Computed values

rev-vdW-DF2 predicts that BiSb3S2Se2Te2 (Cm) has a volume of the conventional unit cell (20 atoms) of 571.1 Å³.
WC predicts that LaScNi2Sn2 (P-3m1) has a volume of the conventional unit cell of 122.1 Å³ and a number of atoms in the cell of 6.
r2SCAN predicts that monoclinic Ba4PbBiO8 (C2/m) has a volume of the conventional unit cell (28 atoms) of 507.1 Å³.
PBE predicts that cubic Tm4Ag9In3 (Pm-3m) has a volume of the conventional unit cell of 332.3 Å³, a number of atoms in the cell of 16 and a volume per atom of 20.77 Å³.